Q: What does DFT-r2SCAN give for KRuO3 (space group #227)?
A: The total spin moment is 0.00 μB/formula unit.

Task: estimate the DFT-PBE result for Cr2MoN3 (space group Immm) (remark: another spin order may be lower).
Answer: magnetic moment 4.53 μB/formula unit

Q: What does DFT-r2SCAN give for CsNaThF6 (space group #9)?
A: The net moment is 0.00 μB per formula unit.

Q: What does r2SCAN+rVV10 give for Sr3Bi4O9 (space group #1)?
A: The magnetic moment is 0.00 μB per formula unit.

Q: What does DFT-r2SCAN give for spinel MgGa2O4 (space group Fd-3m)?
A: The net moment is 0.00 μB per formula unit.

Task: estimate the r2SCAN+rVV10 result for K3(SH)S (space group #14).
Answer: total magnetic moment per formula unit 0.00 μB

Task: estimate the PBEsol+SOC result for Cs4IrS4 (space group #12) (remark: not the ground state).
Answer: magnetic moment per formula unit 2.73 μB

Task: estimate the DFT-r2SCAN result for FeNi2Au (space group #139).
Answer: net magnetic moment 4.41 μB/formula unit